Calculated properties

## MgO3Pt (R3c, #161)
B3PW91 results
unit cell volume (hexagonal axes, 30 atoms): 314.9 Å³
volume per atom: 10.50 Å³